DFT results

With HSE06, we obtain for a-SiTaOx (Si:Ta = 73:27) (remark: a learned potential made the glass) a calculated E_g including tail states of 5.049 eV.